Computed values

BaV2O6 [C222], Ba vacancy, site 2a at 0 0 0, in the growth that favours it most | r2SCAN with HSE06 band edges (remark: further charges may be stable) | formation energy ΔEf with the Fermi level at the center of the bandgap 1.98 eV
BeCN2 [I-4m2], Mg_Be defect, atomic chemical potentials pinned by the products of host decomposition | r2SCAN with HSE06 band edges | formation energy ΔEf with the Fermi level at the center of the bandgap 0.67 eV
MgZnSe2 [P-4m2], Mg_i defect, at the chemical potential limit most favorable to the defect | r2SCAN+rVV10 with HSE06 band edges (remark: further charges may be stable) | formation energy ΔEf with the Fermi level at the center of the bandgap 1.29 eV
HgZnTe2 [P-4m2], La on Hg's site, in the growth that favours it most | r2SCAN+rVV10 with HSE06 band edges | formation energy ΔEf with the Fermi level at the center of the bandgap 1.65 eV
Ag3SbSe2S2 [C2], F_Se defect, at the chemical potential limit most favorable to the defect | r2SCAN+rVV10 with HSE06 band edges | formation energy ΔEf with the Fermi level at the center of the bandgap 1.11 eV
CdZn7Se8 [F-43m], Se_i defect, at the chemical potential limit most favorable to the defect | r2SCAN with HSE06 band edges | formation energy ΔEf with the Fermi level at the center of the bandgap 2.12 eV
Sr3InRhO6 [R-3c], Ce_Sr defect, at the chemical potential limit most favorable to the defect | r2SCAN with HSE06 band edges (remark: further charges may be stable) | formation energy ΔEf with the Fermi level at the center of the bandgap 1.76 eV
Ba13Sn8Si6As22 [I-42m], V_Sn defect, at the chemical potential limit most favorable to the defect | r2SCAN+rVV10 with HSE06 band edges | formation energy ΔEf with the Fermi level at the center of the bandgap 1.28 eV